First-principles data

Task: estimate the GGA-PBEsol result for TaNbCuNi (#99).
Answer: volume of the unit cell (Z = 1) 57.68 Å³

Task: estimate the optB88-vdW result for theta-Fe4Al13 (#12).
Answer: unit cell volume 1464 Å³ and number of atoms in the cell 102

Q: What does PBE+SOC give for ordered Hf0.75Ti0.25O2 (#121)?
A: The volume of the conventional unit cell (24 atoms) is 268.2 Å³.

Task: estimate the r2SCAN+rVV10 result for C20H16Cu2N4O21V8 (P-1).
Answer: volume of the unit cell (Z = 1) 797.3 Å³

Task: estimate the SevenNet-l3i5 (machine-learned potential) result for SrCaZrPbO6 (R3).
Answer: volume of the conventional unit cell (hexagonal axes) 437.5 Å³ and number of atoms in the cell 30

Task: estimate the HSE result for CaIn2O4 (#8).
Answer: unit-cell volume (14 atoms) 193.2 Å³

Q: What does PET-OMAD-S (machine-learned potential) give for Ta3Ru (Immm)?
A: The unit cell volume (Z = 2) is 132.1 Å³ and the volume per atom is 16.51 Å³.

Q: What does PET-MAD-S 1.6 (machine-learned potential) give for HfZr3C4 (Cmmm)?
A: The conventional cell volume (16 atoms) is 208.1 Å³.

Task: estimate the GGA-PBEsol result for eta-Cu2In (#194).
Answer: cell volume 89.05 Å³ and number of atoms in the cell 6

Q: What does r²SCAN give for Al3O4 (C2/m)?
A: The unit cell volume (Z = 4) is 327.6 Å³.

Task: estimate the r²SCAN result for Zr4CuInC2 (#187).
Answer: unit cell volume 137.2 Å³ and number of atoms in the cell 8

Q: What does r2SCAN+rVV10 give for CsZnSb (#187)?
A: The unit cell volume is 106.6 Å³, the number of formula units Z is 1 and the volume per atom is 35.55 Å³.

Task: estimate the GGA-PBEsol result for ordered In0.5Al0.5Sb (#25).
Answer: unit cell volume 381.0 Å³, number of atoms in the cell 12 and volume per atom 31.75 Å³

Task: estimate the r²SCAN result for Ag3SbO4 (#218).
Answer: volume of the conventional unit cell 246.9 Å³ and number of formula units Z 2

Q: What does rev-vdW-DF2 give for PbSiCSn (#156)?
A: The unit cell volume is 243.2 Å³ and the number of formula units Z is 3.

Q: What does r²SCAN give for ScRh3B2 (Cm)?
A: The volume of the unit cell (Z = 8) is 596.2 Å³ and the volume per atom is 12.42 Å³.